Calculated properties

Formula  Space group  Functional  Remark  Energy of formation [eV per atom]  observed
Pu2CdKBr8  P2/m, No. 10  r2SCAN+rVV10  -  -1.67  -
In2MgP2  P63/mmc, No. 194  PBEsol+D3(BJ)  -  -0.28  -
SrPtP6  C2/m  AM05  -  -0.46  -
Ru6Nb5Sc  P2/m, No. 10  r2SCAN meta-GGA  -  -0.35  -
Mg2AlBiO6  R3  r2SCAN+rVV10  doubtful: it includes the strain energy of another functional's geometry  -2.43  -
Zn3Hg2MgTe6  P3m1, No. 156  r2SCAN+D3(BJ)-ATM  -  -0.47  -
YIr2B  P6222  r2SCAN meta-GGA  -  -0.75  -
Ti7RhZn8N16  P1, No. 1  r2SCAN meta-GGA  -  -0.84  -
Sr2Ca3Ni2  C2/m  GGA-PBEsol  -  0.00  -
PtFeNb6  Pm-3, No. 200  r2SCAN meta-GGA  -  -0.23  -
WLa2O6  P21/c, No. 14  r2SCAN+U  -  -3.27  WLa2O6 (phase not stated): formation enthalpy = -2807 kJ/mol
K2HF  R-3m, No. 166  r2SCAN meta-GGA  -  -1.61  -